r2SCAN run on Au4InSb2 (P-1) finished: E_form = 0.0 eV/atom
TM run on Mn4CoCu7Al4 (P-43m) (remark: doubtful: it includes the strain energy of another functional's geometry) finished: E_form = -0.2 eV/atom
r2SCAN run on Sc2InN2 (R3m), no spin finished: E_form = -1.6 eV/atom
r2SCAN run on Ru2CoNiSi4 (Cmmm) finished: E_form = -0.4 eV/atom
r2SCAN run on Sc2VO4(AsO4) (I-4m2) finished: E_form = -2.8 eV/atom
vdW-DF-cx run on o-LuFeO3 finished: E_form = -2.5 eV/atom
r2SCAN run on c-boron phosphide finished: E_form = -0.5 eV/atom [experimental value: formation enthalpy -115.5 kJ/mol (cubic, 298 K)]
r2SCAN+rVV10 run on ZrSnPtSeS5 (Cm) finished: E_form = -0.9 eV/atom
r2SCAN+U run on MoSi2O7 (Cccm) finished: E_form = -2.6 eV/atom
r2SCAN run on PdNi2AgIn6 (Pm) finished: E_form = -0.2 eV/atom
r2SCAN run on Co3Ga (P63/mmc) finished: E_form = 0.0 eV/atom
PBEsol run on LiBSe2 (I-42d) finished: E_form = -0.6 eV/atom
r2SCAN run on Mn9Ga5Al2 (P4/mmm) finished: E_form = -0.2 eV/atom
MACE-MPA-0 (machine-learned potential) run on HfZrPtCo (F-43m) finished: E_form = -0.6 eV/atom
r2SCAN run on Ga2TiO2 (P-1) finished: E_form = -1.9 eV/atom
PBEsol run on BaSrCaSnO (Pmmm), SL with (m, n) = (1, 1) finished: E_form = -1.5 eV/atom
WC run on Mg2GeSi2O8 (C2/m) (remark: doubtful: it includes the strain energy of another functional's geometry) finished: E_form = -2.5 eV/atom
r2SCAN run on Cd6InSb4I3 (R3) finished: E_form = -0.3 eV/atom
r2SCAN run on antiperovskite Mn3ZnN (Pm-3m) finished: E_form = -0.4 eV/atom
r2SCAN+rVV10 run on RbBa2GaTe4 (Pnma) finished: E_form = -1.4 eV/atom
r2SCAN run on CoAuSe4 (P2/m) finished: E_form = -0.2 eV/atom
HSE06 run on Pb3(BO3)2 (C2/m) finished: E_form = -1.8 eV/atom
RPA@r2SCAN run on magnesium tin nitride (I41/amd) finished: E_form = -0.4 eV/atom
r2SCAN run on Cu7S4 (Pnma) finished: E_form = -0.2 eV/atom